First-principles data

* Cs2Pa2PuTe6 [C2/m, No. 12]: r²SCAN+rVV10 Fermi-level density of states 0.53 per eV per atom
* Re2SbO6 [C2/c]: DFT (r2SCAN) unscreened Drude plasma frequency ħω_p 2.49 eV, lowest principal unscreened plasma frequency 0.63 eV, fraction of incident sunlight absorbed by an opaque specimen 64 %, visible transmittance T_vis at a film thickness of 10 nm 64 %, hyperbolic bandwidth 0.23 eV, mean imaginary part of the interband dielectric function from 800 to 2500 nm 13
* Y4Ti3GeO14 [R-3m, No. 166]: r²SCAN shifted to the HSE06 gap energy at which direct absorption first reaches 1 per micrometre 4.75 eV, calculated absorption onset relative to the band gap 0.26 eV, energy at which direct absorption first reaches 10 per micrometre 4.84 eV, direct optical absorption coefficient α at λ = 589 nm 0.00 per μm, limiting efficiency of a 0.5-micrometre-thick solar cell based on the direct absorption spectrum 0.0 %
* Pb3Bi(PO4)3 [Cc]: DFT (PBE) formation enthalpy -1.90 eV atom⁻¹
* Mg3Zr2Ga3 [Pmmm, No. 47]: DFT (r2SCAN) resistivity–mean free path product along the worst axis 25.6 ×10⁻¹⁶ Ω m²
* Cr2Ta2O11 [R-3m]: r²SCAN and r²SCAN+rVV10 (remark: has imaginary modes) clamped-ion dielectric permittivity ε(∞) 4.75, optical index n 2.18, n_max − n_min 0.235, optical reflectivity at photon energies below E_g 0.137, α_el 27.8 Å³ per formula unit, maximum polar-mode LO frequency ω_LO 1102 cm⁻¹
* HfNb2Sn [P42/mmc, No. 131]: DFT (r2SCAN) mass per unit volume 10.22 g cm⁻³, energy relative to competing phases 64 meV atom⁻¹, cohesion energy 5.82 eV atom⁻¹, electronic density of states at the Fermi level N(E_F) 1.25 per eV per atom
* YPtCu [Cmcm, No. 63]: DFT (r2SCAN) EFG V_zz (Y) 4.80 ×10²¹ V/m², Y quadrupolar asymmetry parameter η_Q 0.52, EFG V_zz (Cu) 5.48 ×10²¹ V/m², Cu quadrupolar asymmetry parameter η_Q 0.30, magnitude of the Cu quadrupole coupling constant 29.2 MHz, frequency of the uppermost Cu NQR line 14.8 MHz
* C14H8N6Ni2 [C2/c, No. 15]: r²SCAN+rVV10 total magnetic moment per atom 0.03 μB per atom
* SrBiVO5 [P-1, No. 2]: DFT (r2SCAN) d_NN(V–O) 1.68 Å, d_NN(Bi–O) 2.10 Å, d_NN(Sr–O) 2.51 Å
* HfO2 [P42/nmc], -3.6% biaxial strain in the (001) plane: DFT (PBEsol) strain energy per atom 58.28 meV atom⁻¹, mean in-plane stress (negative in compression) -24.76 GPa
* β-Ga2O3 [C2/m], N on O's site next to Zr on Ga's site: hybrid DFT (HSE06) (remark: N_O–Zr_Ga(+5) may not be converged; the host may rearrange around N_O–Zr_Ga(+5)) E_b ((N_O-Zr_Ga)[+5] formed from N_O[+4] + Zr_Ga[+1], positive = bound) -2.37 eV
* NbP2Se7 [Pbam, No. 55]: r²SCAN+rVV10 calculated band gap E_g 1.22 eV
* Ag3Cu3Sn2 [P4mm, No. 99], Cd substituting for Sn (next to 4 Ag and 8 Cu), 1-in-8 replacement: SevenNet-l3i5 (machine-learned potential) energy of substitution -0.02 eV
* La2SeSF2 [P4mm, No. 99]: DFT (r2SCAN) (remark: without LO-TO splitting) highest-frequency Γ mode without LO–TO splitting 318 cm⁻¹
* MgSiAsP [Cc, No. 9]: DFT (r2SCAN) max. phonon frequency 498 cm⁻¹, highest zone-center longitudinal optical phonon frequency 498 cm⁻¹, phonon band center 262 cm⁻¹, Debye temperature from the mean phonon frequency 502 K, largest phonon band gap 32 cm⁻¹, zero-point vibrational energy 48.7 meV atom⁻¹